{"formula": "tungsten trisulphide", "sg": "P6/mmm, No. 191", "xc": "WC", "unit cell volume [Å³]": 326.7, "number of formula units Z": 3, "volume per atom [Å³]": 27.22}
{"formula": "cesium cerium cadmium selenide CsCeCdSe3", "sg": "Cmcm, No. 63", "xc": "r2SCAN0", "cell volume V (24 atoms) [Å³]": 815.8}